## monoclinic C₁₄H₁₆BrNO₄ (P2₁, #4)
r2SCAN+rVV10 results
number of electrons in occupied 2p states per C atom: 2.7
centroid of the occupied C 2p PDOS (E_VBM = 0): -5.51 eV
number of electrons in occupied 1s states per H atom: 0.7
centroid of the occupied H 1s PDOS (E_VBM = 0): -5.94 eV
number of electrons in occupied 2p states per O atom: 4.5
centroid of the occupied O 2p PDOS (E_VBM = 0): -4.34 eV

## LaYAgGa (F-43m)
r2SCAN results
number of electrons in occupied 4d states per Ag atom: 9.7
occupied Ag 4d band center relative to the Fermi level: -5.20 eV
number of electrons in occupied 4s states per Ga atom: 1.2
occupied Ga 4s band center relative to the Fermi level: -6.04 eV
number of electrons in occupied 4p states per Ga atom: 2.5
occupied Ga 4p band center relative to the Fermi level: -1.51 eV

## orthorhombic As₄K₆NbTl (Pnma, #62)
r2SCAN+rVV10 results
number of electrons in occupied 4s states per As atom: 1.7
centroid of the occupied As 4s PDOS (E_VBM = 0): -9.38 eV
number of electrons in occupied 4p states per As atom: 4.2
centroid of the occupied As 4p PDOS (E_VBM = 0): -1.23 eV

## CaPdIn (P-62m)
r2SCAN results
number of electrons in occupied 4d states per Pd atom: 9.5
occupied Pd 4d band center relative to the Fermi level: -3.04 eV
number of electrons in occupied 5s states per In atom: 1.4
occupied In 5s band center relative to the Fermi level: -5.47 eV
number of electrons in occupied 5p states per In atom: 2.4
occupied In 5p band center relative to the Fermi level: -2.33 eV

## rhombohedral AcKO₆Se₂ (R-3, #148)
r2SCAN results
number of electrons in occupied 3p states per K atom: 6.0
centroid of the occupied K 3p PDOS (E_VBM = 0): -12.03 eV
number of electrons in occupied 6d states per Ac atom: 1.0
centroid of the occupied Ac 6d PDOS (E_VBM = 0): -3.20 eV
number of electrons in occupied 5f states per Ac atom: 0.4
centroid of the occupied Ac 5f PDOS (E_VBM = 0): -2.52 eV

## rhombohedral CuZn₁₆Zr₂ (R3m, #160)
r2SCAN results
number of electrons in occupied 4d states per Zr atom: 3.8
occupied Zr 4d band center relative to the Fermi level: -1.91 eV
number of electrons in occupied 3d states per Cu atom: 9.8
occupied Cu 3d band center relative to the Fermi level: -3.24 eV
number of electrons in occupied 3d states per Zn atom: 10
occupied Zn 3d band center relative to the Fermi level: -7.93 eV

## CeEuO2Br2 (P4mm)
r2SCAN+rVV10 results
number of electrons in occupied 4f states per Eu atom: 6.5
occupied Eu 4f band center relative to the Fermi level: -0.71 eV
number of electrons in occupied 2p states per O atom: 4.7
occupied O 2p band center relative to the Fermi level: -3.86 eV
number of electrons in occupied 4p states per Br atom: 5.3
occupied Br 4p band center relative to the Fermi level: -3.45 eV

## orthorhombic O₈RbSbV₂ (Pnma, #62)
r2SCAN results
number of electrons in occupied 5p states per Sb atom: 1.0
centroid of the occupied Sb 5p PDOS (E_VBM = 0): -4.81 eV
number of electrons in occupied 2p states per O atom: 4.9
centroid of the occupied O 2p PDOS (E_VBM = 0): -1.94 eV

## monoclinic Ba₂BiGdO₆ (C2/m, #12)
r2SCAN results
number of electrons in occupied 6s states per Bi atom: 1.0
centroid of the occupied Bi 6s PDOS (E_VBM = 0): -8.16 eV
number of electrons in occupied 6p states per Bi atom: 1.1
centroid of the occupied Bi 6p PDOS (E_VBM = 0): -3.57 eV
number of electrons in occupied 2p states per O atom: 5.1
centroid of the occupied O 2p PDOS (E_VBM = 0): -1.41 eV

## rhombohedral ClLi₃Se₃Te (R3m, #160)
r2SCAN+rVV10 results
number of electrons in occupied 5s states per Te atom: 1.8
centroid of the occupied Te 5s PDOS (E_VBM = 0): -11.46 eV
number of electrons in occupied 5p states per Te atom: 3.3
number of electrons in occupied 4p states per Se atom: 4.8
centroid of the occupied Se 4p PDOS (E_VBM = 0): -1.43 eV
number of electrons in occupied 3p states per Cl atom: 5.8

## tetragonal Pd₅SY (P4/mmm, #123)
r2SCAN results
number of electrons in occupied 4d states per Y atom: 1.9
occupied Y 4d band center relative to the Fermi level: -3.17 eV
number of electrons in occupied 4d states per Pd atom: 9.3
occupied Pd 4d band center relative to the Fermi level: -3.06 eV
number of electrons in occupied 3p states per S atom: 4.4
occupied S 3p band center relative to the Fermi level: -5.88 eV

## In4Sn3O12 (P1)
r2SCAN results
number of electrons in occupied 5s states per In atom: 0.6
centroid of the occupied In 5s PDOS (E_VBM = 0): -4.63 eV
number of electrons in occupied 5p states per In atom: 0.7
centroid of the occupied In 5p PDOS (E_VBM = 0): -2.86 eV
number of electrons in occupied 5s states per Sn atom: 0.7
centroid of the occupied Sn 5s PDOS (E_VBM = 0): -6.19 eV

## tetragonal Pd₄ScZr₃ (I4/mmm, #139)
r2SCAN results
number of electrons in occupied 3d states per Sc atom: 1.7
occupied Sc 3d band center relative to the Fermi level: -2.63 eV
number of electrons in occupied 4d states per Zr atom: 2.9
occupied Zr 4d band center relative to the Fermi level: -2.28 eV
number of electrons in occupied 4d states per Pd atom: 9.2
occupied Pd 4d band center relative to the Fermi level: -3.78 eV

## tetragonal B₂EuN₂Rh₂Y (P4mm, #99)
r2SCAN results
number of electrons in occupied 4d states per Rh atom: 8.2
occupied Rh 4d band center relative to the Fermi level: -2.90 eV
number of electrons in occupied 2p states per B atom: 2.0
occupied B 2p band center relative to the Fermi level: -4.71 eV
number of electrons in occupied 2p states per N atom: 4.0
occupied N 2p band center relative to the Fermi level: -4.10 eV

## cubic In₂NSc₆ (Fm-3m, #225)
r2SCAN results
number of electrons in occupied 2p states per N atom: 4.2
occupied N 2p band center relative to the Fermi level: -4.83 eV

## cubic O₆PtSr₂Zr (Fm-3m, #225)
r2SCAN results
number of electrons in occupied 5d states per Pt atom: 7.5
centroid of the occupied Pt 5d PDOS (E_VBM = 0): -4.03 eV
number of electrons in occupied 4d states per Zr atom: 2.0
centroid of the occupied Zr 4d PDOS (E_VBM = 0): -4.18 eV
number of electrons in occupied 2p states per O atom: 5.1
centroid of the occupied O 2p PDOS (E_VBM = 0): -3.25 eV